Calculated properties

Within r2SCAN meta-GGA, Ta$_2$SiC (P6$_3$/mmc) is found to have a cell volume of 109.8 Å³, a number of formula units Z of 2 and a volume per atom of 13.72 Å³.
Within MS1, La$_2$SbO$_2$ (I4/mmm) is found to have a conventional cell volume (Z = 2) of 230.2 Å³.
Within CHGNet 0.3.0 (machine-learned potential), stannite-type Cu$_2$CdSnSe$_4$ is found to have a cell volume of 406.4 Å³ and a number of formula units Z of 2.
Within r²SCAN-L, Cu$_2$Sn$_3$ (P$\bar{3}$m1) is found to have a unit cell volume of 108.0 Å³ and a number of formula units Z of 1.
Mg$_6$ZrSn (Amm2) was studied in r2SCAN meta-GGA, where its volume of the unit cell (Z = 2) equals 354.9 Å³.
Within r2SCAN meta-GGA, Mn$_2$Se$_3$ (P$\bar{3}$m1) is found to have a conventional cell volume (5 atoms) of 108.7 Å³.
KNaCdTe$_2$ (P$\bar{4}$m2) was studied in HSEsol, where its cell volume (5 atoms) equals 194.1 Å³.
Within r2SCAN meta-GGA, Mg$_7$Ga (P$\bar{6}$m2) is found to have a unit cell volume of 171.3 Å³, a number of atoms in the cell of 8 and a volume per atom of 21.41 Å³.
Within r2SCAN meta-GGA, Ru$_7$Nb$_3$O$_{20}$ (Cmmm) is found to have a volume of the unit cell of 656.4 Å³ and a number of atoms in the cell of 60.
Within r2SCAN meta-GGA, NpGa$_2$Si (P4/mmm) is found to have a unit cell volume of 74.28 Å³ and a number of atoms in the cell of 4.
LaPt$_2$Au (P4/mmm) was studied in GGA-PBEsol, where its unit cell volume (Z = 1) equals 75.45 Å³ and its volume per atom equals 18.86 Å³.
Within optB88-vdW, C (Fd-3m) is found to have a unit-cell volume (8 atoms) of 46.01 Å³.
Pt$_2$AlGa (P4/mmm) was studied in r2SCAN meta-GGA, where its unit cell volume equals 58.36 Å³ and its number of formula units Z equals 1.
Within GGA-PBE, GaP is found to have a conventional cell volume of 170.4 Å³ and a number of atoms in the cell of 8.
Within GGA-PBEsol, YZrPb (P4/nmm) is found to have a unit cell volume of 155.6 Å³, a number of atoms in the cell of 6 and a volume per atom of 25.93 Å³.
Within Stillinger-Weber (force field), CdZn3STe3 (Pm) is found to have a cell volume (16 atoms) of 437.7 Å³.